Simulation summary

(1 0 0)-oriented orthorhombic AgNi2GaF8 surface (#65), 10.0 Å film | HSE | surface energy: 0.48 J/m2
rhombohedral Sc4Ni2IrCu (#166), iridium-193 Mössbauer spectra | r²SCAN | isomer shift against Ir metal (Ir): 2.12 mm/s
HfRhSi (Pnma) | r²SCAN | volume: 15.6 Å³/atom
orthorhombic Al5P3S3 (#25), at 300 K | r²SCAN | lattice thermal conductivity within one 100 nm grain (a): 20 W/(m K) | lattice thermal conductivity within one 100 nm grain (b): 6.5 W/(m K) | lattice thermal conductivity within one 100 nm grain (c): 9.9 W/(m K)
CsCeTeCl2 (Cmcm) | HSE | calculated band gap: 1.90 eV
γ-Y2Si2O7 | HSE | electronic permittivity: 2.97 | refractive index: 1.72 | birefringence: 0.051 | reflectance below the gap: 0.071 | electronic polarisability: 13.4 Å³ per formula unit; vs experiment: Y2Si2O7 (phase not stated): refractive index 1.738 (at 589 nm, middle principal value)
RbVO3 (Pbcm), (100) surface, ending in Rb over O | r²SCAN | empty surface states below conduction bottom: 0.33 eV | tensile surface stress averaged over directions: -0.8 N/m
orthorhombic Y4Ni3Rh (#25) | r²SCAN | interband ε2 (3 eV): 12 | interband ε2 (5 eV): 5.2
BaAg2GeTe3Se (P1) | HSE | calculated band gap: 0.21 eV
orthorhombic Ti2Rh3Pt3 (#47) | r²SCAN | nearest neighbours (Ti–Rh): 2.69 Å | nearest neighbours (Rh–Pt): 2.71 Å | nearest neighbours (Pt–Pt): 2.73 Å
cubic Y4Ru7Ge6 (#229) | r²SCAN | interband ε2 (3 eV): 19 | interband ε2 (5 eV): 11
orthorhombic Zn4Sb2Te3 (#18) | r²SCAN+rVV10 | bulk modulus: 49 GPa